1. orthorhombic MgInBr3 [#62]: r2SCAN meta-GGA unit cell volume 586.7 Å³, number of atoms in the cell 20, volume per atom 29.34 Å³
2. tetragonal PbPa2NpO8 [#119]: r2SCAN meta-GGA unit cell volume 328.1 Å³, number of formula units Z 2
3. Hg2SeTe [P3m1]: DFT (PBEsol) volume of the unit cell 127.4 Å³, number of formula units Z 1
4. orthorhombic Cu2In4BiSbTe4 [#21]: r2SCAN meta-GGA unit cell volume (Z = 2) 780.1 Å³
5. RuPtNi2 [I-4m2]: DFT (PBEsol) volume of the conventional unit cell (8 atoms) 98.39 Å³
6. rhombohedral Bi [R-3m]: HSE06 hybrid DFT unit-cell volume (hexagonal axes) 216.7 Å³, number of atoms in the cell 6, volume per atom 36.12 Å³
7. trigonal SrLa2 [#164]: r²SCAN+D4 cell volume 127.8 Å³, number of atoms in the cell 3
8. Cd3SiO [Imma]: r2SCAN meta-GGA cell volume V (Z = 4) 377.2 Å³
9. tetragonal LaAuAl3 [#107]: r²SCAN+rVV10 cell volume (Z = 2) 206.7 Å³
10. trigonal PbGe12Si3 [#156]: DFT (PBEsol) cell volume V (16 atoms) 370.3 Å³, volume per atom 23.14 Å³
11. tetragonal RbNaLiNiO2 [#119]: DFT (PBEsol) unit cell volume 182.4 Å³, number of atoms in the cell 12
12. orthorhombic Mo2MnB3 [#63]: r2SCAN meta-GGA volume of the conventional unit cell 235.9 Å³, number of formula units Z 4
13. tetragonal Li2MgSiTe4 [#82]: BEEF-vdW unit-cell volume (16 atoms) 503.3 Å³
14. Au5Ga2 [Pnma]: r2SCAN meta-GGA unit cell volume 515.5 Å³, number of formula units Z 4, volume per atom 18.41 Å³
15. otavite (CdCO3): MACE-MPA-0 (machine-learned potential) conventional cell volume (hexagonal axes, Z = 6) 359.4 Å³, volume per atom 11.98 Å³
16. Ba16Al31AsO64 [P1]: r2SCAN meta-GGA volume of the unit cell (112 atoms) 1664 Å³